Computed values

With r²SCAN, we obtain for MgPdGa5 (P4/mmm) a shear modulus of 15.2 GPa, a Young's modulus of 42.8 GPa, a Poisson ratio of 0.41, a density of 6.48 g/cm³, a hydrostatic bulk modulus of 77.3 GPa and a universal anisotropy index of 2.7. Calculations on F on the O site (F_O) in topaz-type Al2GeO4F2 (4c (0.03, 0.25, 0.28)) with r2SCAN with HSE06 band edges yield an emission width at 300 K (hole capture at charge 0) of 0.96 eV. Calculations on SnNb3Se6 (P6322) with r²SCAN yield a plasma frequency of 2.04 eV, a rms Fermi velocity of 3.31 ×10⁵ m/s, a resistivity times mean free path of 39.3 ×10⁻¹⁶ Ω m², a lowest plasma frequency of 0.67 eV, a highest plasma frequency of 2.46 eV and a resistivity times mean free path along best axis of 27.3 ×10⁻¹⁶ Ω m². With PBEsol+DMFT, we obtain for TaPd2In (P4/mmm) a calculated band gap of 0.0 eV. With r²SCAN, we obtain for Cs3CaCd2F9 (P-3m1) an electron mass (in the ab plane) of 0.50 m_e and an electron mass (along c) of 0.61 m_e. Calculations on a N self-interstitial (N_i) in ordered Sc0.125Al0.875N (Cm) with r2SCAN with HSE06 band edges yield a zero phonon line (hole capture at charge -1) of 3.02 eV, a relaxation energy (hole capture at charge -1) of 0.87 eV, a mean phonon energy (hole capture at charge -1) of 87 meV, a lower bound on the Huang Rhys factor (hole capture at charge -1) of 10.0, a classical barrier to nonradiative capture (hole capture at charge -1) of 1.33 eV and an emission peak if radiative (hole capture at charge -1) of 2.15 eV. With r²SCAN, we obtain for La4PdCu (P4/mcc) a log moment slope with log volume of 1.52 and a hydrostatic bulk modulus of 42.4 GPa. Calculations on La3Ga5GeO14 (P321) with r²SCAN yield a highest mode slope of 4.7 cm-1/GPa, a highest mode Gruneisen parameter of 0.88, a least Gruneisen parameter of modes from 50 cm-1 of -1.0 and a bulk modulus of 146 GPa. Calculations on YNiZn3 (P21/m) with r²SCAN yield a field gradient Vzz (Y) of -6.52 ×10²¹ V/m², a field gradient's asymmetry (Y) of 0.81, a field gradient Vzz (Ni) of 1.27 ×10²¹ V/m², a field gradient's asymmetry (Ni) of 0.78, a quadrupole coupling size (Ni) of 4.96 MHz and a highest NQR line (Ni) of 2.72 MHz. Calculations on SrPd4Zn6 (P-6m2) with r²SCAN yield an electrons per atom (filled shells, Pd 4d) of 9.6, a band centre from the Fermi level (filled shells, Pd 4d) of -3.12 eV, an electrons per atom (filled shells, Zn 3d) of 10 and a band centre from the Fermi level (filled shells, Zn 3d) of -7.32 eV. Calculations on Sb on the Al site (Sb_Al) in ordered AlSb0.5As0.5 (P-4m2) (in the growth limit that most favours this defect) with r2SCAN+rVV10 with HSE06 band edges yield a formation energy with Fermi level at valence band top (charge +2) of 0.52 eV, a formation energy with Fermi level at valence band top (charge +1) of 0.96 eV, a formation energy with Fermi level at valence band top (charge 0) of 1.85 eV, a formation energy with Fermi level at valence band top (charge -1) of 3.50 eV and a formation energy with Fermi level at valence band top (charge -2) of 5.22 eV. With GAM, we obtain for ZrV4Mo (F-43m) a Poisson's ratio (Hill average) of 0.412, a longitudinal speed of sound in a polycrystal of 5.545 km/s, a transverse speed of sound in a polycrystal of 2.143 km/s and an elastic Debye temperature of 290.0 K. Calculations on Cd3N2 (C2/m) with r²SCAN yield a density of states within about 0.4 eV of the Fermi level of 0.075 states/eV per atom. Calculations on Sr5C4S (Cm) with r²SCAN yield a volume of 28 Å³/atom. Calculations on Pb2CdSe2Te (P-3m1) with GGA-PBEsol yield an elastic constant C13 of 44.51 GPa, an elastic constant C33 of 76.61 GPa, an elastic constant C44 of 29.85 GPa, a Poisson's ratio (Hill average) of 0.326, a longitudinal speed of sound in a polycrystal of 3.232 km/s and a transverse speed of sound in a polycrystal of 1.641 km/s. With r2SCAN+rVV10, we obtain for a-Si-Al-O-N (cation ratio Si:Al = 79:21, N/(N+O) = 0.27) (remark: a learned potential made the glass; this method failed its lab check; its conductivities tend to be low) a Allen-Feldman thermal conductivity (100 K) of 0.439 W/(m K), a Allen-Feldman thermal conductivity (150 K) of 0.652 W/(m K), a Allen-Feldman thermal conductivity (200 K) of 0.809 W/(m K), a Allen-Feldman thermal conductivity (250 K) of 0.925 W/(m K), a Allen-Feldman thermal conductivity (400 K) of 1.13 W/(m K) and a Allen-Feldman thermal conductivity (500 K) of 1.21 W/(m K). Calculations on the (0001) surface of Ba3CrN3 (P63/m) (8.1 Å film) with SevenNet-0 (machine-learned potential) yield a surface energy of 0.3 J/m2. With r2SCAN+SOC, we obtain for a neutral Ir vacancy defect (Vac_Ir) in Sr2IrZn (R3m) (28-atom simulation cell, with respect to the elemental phases) (remark: doubtful: it includes the strain energy of another functional's geometry) a formation energy of 0.8 eV. Calculations on C in an interstitial position (C_i) in anatase (titania) with DD-RSH-CAM (remark: further charges may be stable) yield a transition level above valence band (+4/+3) of 3.59 eV, a transition level below conduction band (+4/+3) of 1.06 eV, a transition level above valence band (+3/+2) of 4.23 eV, a transition level below conduction band (+3/+2) of 0.43 eV, a transition level above valence band (+2/0) of 4.46 eV and a transition level below conduction band (+2/0) of 0.19 eV. Calculations on ordered VW2.5Mo0.5 (Pbam) with r²SCAN yield a field gradient Vzz (V) of 0.49 ×10²¹ V/m², a field gradient's asymmetry (V) of 0.48, a quadrupole coupling size (V) of 0.611 MHz, a highest NQR line (V) of 0.128 MHz, a field gradient Vzz (Mo) of -2.29 ×10²¹ V/m² and a field gradient's asymmetry (Mo) of 0.57. With MACE-MPA-0 (machine-learned potential), we obtain for Cu3Tl2SeS (R3m) a lowest optical phonon at the zone centre (negative if imaginary) of 28.67 cm⁻¹. Calculations on ML MoSe2 contacted by NbC(100) with r2SCAN+rVV10 yield a unrelaxed work of separation of 0.591 J/m², a spacing of 3.108 Å, a work function of the contact of 3.730 eV and a change of vacuum level on adding the sheet of 0.398 eV. Calculations on the (01-15) surface of CoNi3Si6P2 (R-3m) (spin-restricted) with r²SCAN yield a surface energy of 1.0 J/m2. With r2SCAN+rVV10, we obtain for Sr3GaAs3 (Pnma) an energy above hull of 0.0 meV/atom, a cohesive energy of 3.81 eV/atom and a density of 4.66 g/cm³. In the lab, Sr3GaAs3 (orthorhombic) shows a density of 4.63 g/cm³ (200 K, X-ray density).